Computed values

Mg$_3$CdO$_4$ (space group No. 31)
functional: r²SCAN
electron density of states mass: 0.34 m_e
effective density of conduction states at 300 K: 5e+18 per cm³
distance to the next conduction band: 3.08 eV
hole mass: 2.7 m_e
hole density of states mass: 7.5 m_e
effective density of valence states at 300 K: 5.1e+20 per cm³

Ba$_2$FeTaO$_6$ (space group No. 225)
functional: r²SCAN+U
electron density of states mass: 7.9 m_e
effective density of conduction states at 300 K: 5.6e+20 per cm³
distance to the next conduction band of its spin: 0.00 eV
hole mass: 1.4 m_e
hole density of states mass: 3.1 m_e
effective density of valence states at 300 K: 1.4e+20 per cm³

Sm3Tb5N8 (space group R-3m)
functional: r²SCAN
electron density of states mass: 0.43 m_e
effective density of conduction states at 300 K: 7.1e+18 per cm³
distance to the next conduction band: 0.00 eV
hole mass: 0.46 m_e
hole density of states mass: 1.1 m_e
effective density of valence states at 300 K: 3e+19 per cm³

Rb$_2$Cu$_2$PdBr$_6$ (space group No. 12)
functional: r²SCAN+rVV10
electron density of states mass: 4.7 m_e
effective density of conduction states at 300 K: 2.5e+20 per cm³
distance to the next conduction band: 2.92 eV
hole mass: 3.9 m_e
hole density of states mass: 4.8 m_e
effective density of valence states at 300 K: 2.6e+20 per cm³

Sr$_3$CaSe$_4$ (space group No. 65)
functional: r²SCAN+rVV10
electron density of states mass: 0.84 m_e
effective density of conduction states at 300 K: 1.9e+19 per cm³
distance to the next conduction band: 0.01 eV
hole mass: 0.80 m_e
hole density of states mass: 1.6 m_e
effective density of valence states at 300 K: 5e+19 per cm³

Ba2SrV2O8 (space group R3m)
functional: r²SCAN
electron density of states mass: 5.5 m_e
effective density of conduction states at 300 K: 3.3e+20 per cm³
distance to the next conduction band: 0.21 eV
hole mass: 4.0 m_e
hole density of states mass: 6.3 m_e
effective density of valence states at 300 K: 4e+20 per cm³

K$_3$YAs$_2$O$_6$ (space group No. 164)
functional: r²SCAN
electron density of states mass: 1.9 m_e
effective density of conduction states at 300 K: 6.8e+19 per cm³
distance to the next conduction band: 0.62 eV
hole mass: 1.5 m_e
hole density of states mass: 1.5 m_e
effective density of valence states at 300 K: 4.5e+19 per cm³

Ca2SnGeSe4 (space group P2/m)
functional: r²SCAN+rVV10
electron density of states mass: 0.30 m_e
effective density of conduction states at 300 K: 4.2e+18 per cm³
distance to the next conduction band: 0.68 eV
hole mass: 0.39 m_e
hole density of states mass: 0.36 m_e
effective density of valence states at 300 K: 5.3e+18 per cm³

HgInTeI (space group No. 156)
functional: r²SCAN+rVV10
electron density of states mass: 0.15 m_e
effective density of conduction states at 300 K: 1.4e+18 per cm³
distance to the next conduction band: 1.73 eV
hole mass: 0.39 m_e
hole density of states mass: 1.1 m_e
effective density of valence states at 300 K: 3.1e+19 per cm³

1T-ZrSe$_2$ (space group No. 164)
functional: r²SCAN+rVV10
electron density of states mass: 1.7 m_e
effective density of conduction states at 300 K: 5.4e+19 per cm³
distance to the next conduction band: 2.10 eV
hole mass: 0.54 m_e
hole density of states mass: 1.9 m_e
effective density of valence states at 300 K: 6.3e+19 per cm³

La(OH)Se (space group No. 11)
functional: r²SCAN
electron density of states mass: 2.7 m_e
effective density of conduction states at 300 K: 1.1e+20 per cm³
distance to the next conduction band: 0.11 eV
hole mass: 1.0 m_e
hole density of states mass: 3.6 m_e
effective density of valence states at 300 K: 1.7e+20 per cm³

Li$_5$GaS$_4$ (space group No. 11)
functional: r²SCAN
electron density of states mass: 0.62 m_e
effective density of conduction states at 300 K: 1.2e+19 per cm³
distance to the next conduction band: 0.54 eV
hole mass: 0.88 m_e
hole density of states mass: 1.4 m_e
effective density of valence states at 300 K: 4.3e+19 per cm³

CsPbInCl$_6$ (space group No. 149)
functional: r²SCAN+rVV10
electron density of states mass: 1.2 m_e
effective density of conduction states at 300 K: 3.2e+19 per cm³
distance to the next conduction band: 0.81 eV
hole mass: 26 m_e
hole density of states mass: 17 m_e
effective density of valence states at 300 K: 1.7e+21 per cm³

chalcopyrite GaAlN$_2$
functional: r²SCAN
electron density of states mass: 0.26 m_e
effective density of conduction states at 300 K: 3.3e+18 per cm³
distance to the next conduction band: 0.40 eV
hole mass: 1.2 m_e
hole density of states mass: 2.7 m_e
effective density of valence states at 300 K: 1.1e+20 per cm³

Bi$_2$Sb$_2$Te$_3$Se$_3$ (space group No. 160)
functional: r²SCAN+rVV10
electron density of states mass: 0.21 m_e
effective density of conduction states at 300 K: 2.4e+18 per cm³
distance to the next conduction band: 0.42 eV
hole mass: 0.37 m_e
hole density of states mass: 0.39 m_e
effective density of valence states at 300 K: 6e+18 per cm³

La$_3$WO$_7$ (space group No. 11)
functional: r²SCAN+U
electron density of states mass: 3.2 m_e
effective density of conduction states at 300 K: 1.4e+20 per cm³
distance to the next conduction band of its spin: 0.24 eV
hole mass: 3.7 m_e
hole density of states mass: 6.2 m_e
effective density of valence states at 300 K: 3.9e+20 per cm³